* Zn<sub>3</sub>MgCd<sub>4</sub>S<sub>2</sub>Te<sub>6</sub> [Cm, monoclinic]: DFT-PBEsol unit cell volume 933.2 Å³, number of atoms in the cell 32
* Fe<sub>2</sub>Zn<sub>4</sub>MgO<sub>8</sub> [R3m, rhombohedral]: r2SCAN+U unit cell volume (hexagonal axes) 523.8 Å³, number of atoms in the cell 45
* potassium iodide [Fm-3m, cubic]: DFT (LDA) unit cell volume 318.6 Å³, number of atoms in the cell 8
* Ir4NiSi2 [R-3m]: DFT-HSE06 unit cell volume (hexagonal axes, Z = 3) 281.3 Å³, volume per atom 13.40 Å³
* B2 LiMg [Pm-3m, cubic]: optB88-vdW unit cell volume 40.39 Å³, number of formula units Z 1
* BiAuKCs [Ama2, orthorhombic]: DFT (LDA) unit cell volume (16 atoms) 586.5 Å³, volume per atom 36.65 Å³
* Bi<sub>4</sub>Rh<sub>4</sub>Se<sub>3</sub>S [R3, rhombohedral]: DFT-r2SCAN unit cell volume (hexagonal axes) 751.2 Å³, number of formula units Z 3
* half-Heusler TiPtGe [F-43m]: DFT (LDA) unit cell volume (12 atoms) 202.5 Å³